| formula | symmetry | functional | result |
|---|---|---|---|
| Li4Cr2(HPO4)3(PO4) | P1 | r2SCAN+U | unit cell volume (Z = 1) 292.3 Å³; volume per atom 10.08 Å³ |
| CdBe$_2$STe$_2$ | C222, no. 21 | SOGGA | unit cell volume (12 atoms) 244.8 Å³ |
| YCoAl5 | P4/mmm | MACE-MPA-0 (machine-learned potential) | volume of the unit cell 120.6 Å³; number of formula units Z 1 |
| layered monoclinic GeS$_2$ | - | r2SCAN | cell volume 1338 Å³; number of formula units Z 16 |
| NaZn$_2$Ge$_2$ | I4/mmm, no. 139 | MACE-MPA-0 (machine-learned potential) | unit-cell volume 198.8 Å³; number of atoms in the cell 10 |
| L12 SnNi3 | Pm-3m | PBEsol | unit cell volume 49.76 Å³; number of atoms in the cell 4 |
| PuSb | Fm-3m | OFR2 | conventional cell volume (Z = 4) 236.7 Å³ |
| In$_2$Al$_2$PAs$_3$ | Cmmm, no. 65 | r2SCAN | volume of the conventional unit cell 324.2 Å³; number of formula units Z 2 |